Calculated properties

Li2CdMoF8 in C2/m by r2SCAN+U -> mean electron effective mass 35.00 electron masses
AuIn5Te8 in P-42m by r2SCAN+rVV10 -> mean electron effective mass 0.11 electron masses
K2TlGaBr4 in P2/m by r2SCAN+rVV10 -> mean electron effective mass 0.48 electron masses
MgZn2InGaO6 in Pm, +1% biaxial strain parallel to (001) by PBEsol -> mean electron effective mass 0.19 electron masses